{"compound": "bismuthinite (bismuth(III) sulfide)", "space_group": "Pnma", "method": "HSEsol", "elastic tensor component C33 [GPa]": 67.0, "elastic tensor component C44 [GPa]": 33.8, "elastic tensor component C66 [GPa]": 7.5}
{"compound": "Co3Be2Ge", "space_group": "P-3m1", "method": "DFT-r2SCAN", "shortest Co–Be bond length [Å]": 2.21, "shortest Co–Ge bond length [Å]": 2.32}
{"compound": "Mg3Zn4", "space_group": "P6_3/m", "method": "DFT-r2SCAN", "unscreened Drude plasma energy [eV]": 6.02, "minimum unscreened plasma energy over polarizations [eV]": 5.84, "lowest-energy plasmon [eV]": 11.91, "negative of the ratio of the real to the imaginary part of the permittivity at 633 nm": 1.6, "solar-weighted absorptance of an optically thick sample [%]": 16, "daylight transmission at 10 nm thickness [%]": 13}
{"compound": "AlBN2", "space_group": "P3m1", "system": "at a pressure of 6 GPa", "method": "DFT-PBEsol", "V/N [Å^3/atom]": 8}